Simulation summary

r2SCAN gives NbV5Hg2 (space group P-4m2) a calculated density of 9.62 g/cm³, an energy relative to competing phases of 148 meV atom⁻¹, a cohesive energy of 3.72 eV/atom and a DOS at EF of 0.74 per eV per atom.

HSE06 gives KTiOF3 (space group R3) a calculated minimum direct band gap of 7.07 eV and a calculated density of 2.12 g/cm³.

N12 gives AgPbSeF (space group P4/nmm) (-0.5% biaxial strain in the (001) plane) a cell volume per atom of 19.7 A^3/atom.

r2SCAN predicts that Sr2MgZrS5 (space group Cmc21) has an ε_inf of 5.60, an ε0 − ε∞ of 22.0, an optical index n of 2.37, an optical anisotropy Δn of 0.227, a sub-bandgap reflectance of 0.165 and an electronic contribution to the polarizability of 30.9 Å³ per formula unit.